intermetallic La$_2$ZnAl$_7$ (No. 115); r2SCAN; density of electronic states at ε$_F$ 0.46 per eV per atom
ScSeO$_4$ (No. 7); r2SCAN; r2SCAN gap without SOC 3.76 eV
lithium ytterbium indium germanide (LiYb$_2$InGe$_2$) (No. 62); r2SCAN; ΔH$_f$ -0.70 eV per atom
barium aluminum sulfide (BaAl$_4$S$_7$) (No. 31), S$_{\mathrm{i}}$; r2SCAN with HSE06 band edges; unpaired electron number in the q = +2 state 0.00; unpaired electron number in the q = +1 state 1; unpaired electron number in the q = 0 state 0.00; unpaired electron number in the q = -2 state 0.00
strontium calcium titanium oxide (Sr$_3$CaTi$_4$O$_{12}$) (No. 5), electron carriers; r2SCAN with spin–orbit coupling; Seebeck coefficient S at T = 600 K and doping concentration 1e+18 cm⁻³ -721 uV/K; Seebeck coefficient S at T = 600 K and doping concentration 1e+19 cm⁻³ -523 uV/K; Seebeck coefficient S at T = 600 K and doping concentration 1e+20 cm⁻³ -328 uV/K; Seebeck coefficient S at T = 600 K and doping concentration 1e+21 cm⁻³ -148 uV/K
intermetallic NbNiCu (No. 191); r2SCAN; abs. cross section per particle volume (small sphere in water, 400–700 nm) 9.3 μm²/μm³; abs. cross section per particle volume (small sphere in water, 700–1350 nm) 4.4 μm²/μm³
SmPS$_4$ (No. 142), T/K = 300; r2SCAN; κ$_L$,a 1.9 W m-1 K-1; b-axis lattice thermal conductivity 1.9 W m-1 K-1; LTC along the c-axis 2.1 W m-1 K-1
intermetallic Hf$_3$FeAl$_{12}$ (No. 123); r2SCAN; volume dependence of the magnetic moment, ∂ln m/∂ln V 1.91; bulk modulus 112 GPa
monolayer MoTe$_2$ stacked on monolayer PtO$_2$; r2SCAN+rVV10; interlayer binding energy 18.10 meV Å⁻²; interlayer spacing 3.113 Å
Sr2LaPd4Ge4 (Immm); r2SCAN; ρλ along the worst axis 52.9 ×10⁻¹⁶ Ω m²
holmium copper silicide (HoCuSi) (No. 194); r2SCAN; Ho 5d orbital occupancy per atom 2.2; occupied Ho 5d band centre relative to E$_F$ -2.87 eV; Cu 3d orbital occupancy per atom 9.7; occupied Cu 3d band centre relative to E$_F$ -3.68 eV; Si 3p orbital occupancy per atom 3.4; occupied Si 3p band centre relative to E$_F$ -2.73 eV
thallium iridium oxide (Tl$_6$IrO$_{12}$) (No. 148); r2SCAN; volume 13.6 Å3/atom
BaGdO2 (R-3m), (10-11) surface, ending in half a plane of Gd over O; r2SCAN; out-of-plane displacement of outer gadolinium atoms (positive away from the slab centre) -0.24 Å
tetragonal CsAuBr2Cl (I4/mmm); r2SCAN+rVV10; abs(C$_Q$) for Br 416 MHz; highest-frequency Br NQR line 208 MHz; EFG V$_{zz}$ (Cl) 19.6 ×10²¹ V/m²; EFG asymmetry parameter η at the Cl site 0.00; abs(C$_Q$) for Cl 38.8 MHz; highest-frequency Cl NQR line 19.4 MHz
intermetallic InNiBi (No. 216); LDA; DOS near E$_F$ (about ±0.2 eV) 0.404 states/eV per atom; Fermi velocity averaged over the Fermi surface 7.901 10⁵ m/s
HgMg$_2$Se$_2$Te (No. 8); CAM-B3LYP; computed energy gap 4.54 eV
intermetallic IrCuAl$_2$ (No. 67); r2SCAN; incompressibility 192 GPa
KTcF8 (P4/nmm); r2SCAN; K 3p orbital occupancy per atom 6.0; band center ε_3p − E$_{VBM}$ of occupied K states -9.30 eV; Tc 4d orbital occupancy per atom 3.8; band center ε_4d − E$_{VBM}$ of occupied Tc states -5.43 eV; F 2p orbital occupancy per atom 5.4; band center ε_2p − E$_{VBM}$ of occupied F states -2.14 eV
intermetallic RuRh$_4$In$_5$ (No. 123); r2SCAN; reflectance at 450 nm 46 %; reflectance at 550 nm 48 %; reflectance at 633 nm 50 %; reflectance at 650 nm 51 %
diamond cubic Si (Fd-3m), C on Si's site next to interstitial Fe; HSE06; (0/+) level relative to the valence band maximum 0.83 eV; (0/+) level's depth below the conduction band minimum 0.32 eV
La$_3$Ir$_{0.5}$Sb$_{0.5}$O$_7$ (No. 63), random substitutional alloy; r2SCAN; D$_{calc}$ 6.98 g/cm³; volume expansion relative to Vegard's rule 0.4 %
wurtzite GaN (No. 186), S$_{\mathrm{N}}$–Ca$_{\mathrm{Ga}}$ pair; HSE06; association energy (> 0 is attractive) for Fermi energy at the valence band edge 0.22 eV; association energy (> 0 is attractive) for Fermi energy at mid-gap 0.46 eV; association energy (> 0 is attractive) for Fermi energy at the conduction band edge 0.46 eV; association energy (> 0 is attractive) for neutral defects 3.17 eV
Pb$_4$S$_3$Te (No. 38), Pb$_{\mathrm{Te}}$[0], periodic cell with 32 atoms; MS2 (remark: doubtful: the moment doesn't fit the electron count, so bands are partly filled on this k-mesh); total spin moment m$_s$ of the cell 0.817 Bohr magnetons; maximum local spin moment 0.247 Bohr magnetons
mercury beryllium selenide (Hg$_3$BeSe$_4$) (No. 121), (101) surface plane; r2SCAN; surface energy σ 0.30 J m-2